First-principles data

| Formula | Space group | Case | Method | Remark | Highest-frequency Γ mode without LO–TO splitting [cm⁻¹] |
|---|---|---|---|---|---|
| ZrIn2Ga | I4/mmm | - | PET-OMat-S (machine-learned potential) | without LO-TO splitting | 183 |
| NaSeO$_2$F | P2$_1$/m | - | SevenNet-0 (machine-learned potential) | without LO-TO splitting | 847 |
| RuSe$_2$ | P4$_2$/mnm | - | DFT-r2SCAN | without LO-TO splitting | 284 |
| AsCl$_3$ | R$\bar{3}$ | pressure: 2 GPa | r²SCAN+D3(BJ) | without LO-TO splitting | 391 |
| NiTi$_2$ | I4/mmm | (001) in-plane biaxial strain of -1.2% | DFT (LDA) | without LO-TO splitting | 333 |
| HfSeTe | F$\bar{4}$3m | - | PET-OMAD-S (machine-learned potential) | without LO-TO splitting | 197 |
| YPo | Fm-3m | - | DFT-r2SCAN | without LO-TO splitting | 147 |
| Ti5Ru | Cmmm | - | DFT-r2SCAN | without LO-TO splitting | 263 |
| CrHf$_4$N$_5$ | R$\bar{3}$m | - | PET-OMat-S (machine-learned potential) | without LO-TO splitting | 539 |
| CuNaC$_2$ | P4/mmm | - | PET-MAD-S 1.6 (machine-learned potential) | without LO-TO splitting | 1960 |
| ZnSb$_2$ | P2$_1$/c | - | r²SCAN+rVV10 | without LO-TO splitting | 222 |
| Pt3Ni3Ge4 | Cm | - | MACE-MPA-0 (machine-learned potential) | without LO-TO splitting | 252 |
| ZrPO$_4$F | C2/c | - | DFT-r2SCAN | without LO-TO splitting | 1152 |
| Li6PO5I | F-43m | - | DFT-PBEsol | without LO-TO splitting | 997 |
| zinc-blende BeS | - | (001) in-plane biaxial strain of -1.5% | DFT-PBEsol | without LO-TO splitting | 593 |
| Sn3SeS5 | R3 | - | DFT (LDA) | without LO-TO splitting | 328 |
| GaCuPdIr | F$\bar{4}$3m | - | DFT-PBEsol | without LO-TO splitting | 217 |
| Pt$_5$Rh | Cmmm | (010) in-plane biaxial strain of -1.5% | MACE-MPA-0 (machine-learned potential) | without LO-TO splitting | 196 |
| Bi$_2$Fe$_2$O$_7$ | C2/m | - | DFT-r2SCAN | doubtful; without LO-TO splitting | 657 |
| MnP2O7 | P21 | - | r²SCAN+U | without LO-TO splitting | 1234 |
| W3MoS8 | P-6m2 | - | r²SCAN+rVV10 | without LO-TO splitting | 473 |
| AuScSi | P$\bar{6}$m2 | - | DFT-r2SCAN | without LO-TO splitting | 323 |
| Zn$_3$TeSe$_2$ | Cc | - | r²SCAN+rVV10 | without LO-TO splitting | 222 |
| WTiN$_2$ | Pmm2 | - | PET-OMAD-S (machine-learned potential) | without LO-TO splitting | 622 |
| Cd$_2$Pb$_2$S$_3$Se | R$\bar{3}$m | - | PET-MAD-S 1.6 (machine-learned potential) | without LO-TO splitting | 256 |
| In$_3$AsS$_2$ | Immm | - | DFT-r2SCAN | without LO-TO splitting | 212 |
| Hg$_2$Te$_2$Se$_3$S | Cm | (001) in-plane biaxial strain of -0.75% | r²SCAN+D3(BJ) | without LO-TO splitting | 305 |
| InRaO$_6$I | P312 | - | B3LYP | without LO-TO splitting | 681 |
| Ge$_5$Te$_6$ | R$\bar{3}$m | - | r²SCAN+rVV10 | without LO-TO splitting | 199 |
| Ir$_4$YMg | F$\bar{4}$3m | - | MACE-MPA-0 (machine-learned potential) | without LO-TO splitting | 224 |
| InAlSc$_2$O$_6$ | P2$_1$/c | - | DFT-PBEsol | without LO-TO splitting | 685 |
| Mo$_7$Ta | P4/mmm | - | DFT-PBEsol | without LO-TO splitting | 266 |